formula & space group & case & theory & magnetic moment [μB/atom] \\
\hline
cubic NpSn$_{3}$ & Pm-3m, no. 221 & - & r2SCAN meta-GGA & 0.00 \\
orthorhombic OP$_{3}$Sr$_{6}$ & Cmc2$_{1}$, no. 36 & - & r²SCAN+rVV10 & 0.08 \\
orthorhombic Ba$_{2}$La$_{2}$Mn$_{4}$O$_{11}$ & Cmmm, no. 65 & - & r²SCAN+U & 0.00 \\
Sc5CoGa4 & P4/mmm & -3% biaxial strain in the (001) plane & SCAN & 0.08 \\